formula & symmetry & theory & result \\
\hline
3R-WS2 & R3m & PET-OMat-S+D3(BJ) (machine-learned potential) & unit cell volume (hexagonal axes, Z = 3) 158.6 Å³; volume per atom 17.63 Å³ \\
Au1 Pd5 Sn2 & Amm2, No. 38 & PBEsol & cell volume (Z = 2) 257.1 Å³ \\
SnSi4Ge2C & Pm & PBEsol & cell volume V 154.3 Å³; number of atoms in the cell 8; volume per atom 19.29 Å³ \\
In7GaN5As3 & P3m1 & PBEsol & cell volume 304.6 Å³; number of atoms in the cell 16 \\
O6 Ta2 V1 & P4₂/mnm, No. 136 & r²SCAN+U & unit cell volume 209.0 Å³; number of atoms in the cell 18 \\
strontium cyanamide & P6₃/mmc, No. 194 & r²SCAN & unit-cell volume 137.4 Å³; number of formula units Z 2 \\
ordered Sn₀.₅Ge₀.₅O₂ & P4̄2₁m, No. 113 & rigid-ion Morse (force field) & volume of the unit cell 127.5 Å³; number of atoms in the cell 12 \\
double perovskite barium magnesium rhenium oxide & - & r²SCAN & unit cell volume (Z = 4) 528.0 Å³ \\
Nb1 Ni4 Sn1 & F4̄3m, No. 216 & PBEsol & unit cell volume 307.5 Å³; number of formula units Z 4; volume per atom 12.81 Å³ \\
CrSiF6 & P-1 & r²SCAN+rVV10 & cell volume (8 atoms) 90.00 Å³ \\
Cu3 Sb1 Se3 & Pnma, No. 62 & vdW-DF-cx & conventional cell volume (Z = 4) 563.6 Å³; volume per atom 20.13 Å³ \\
Gd1 Mg2 Ni9 & R3̄m, No. 166 & r²SCAN & unit cell volume (hexagonal axes, 36 atoms) 470.2 Å³; volume per atom 13.06 Å³ \\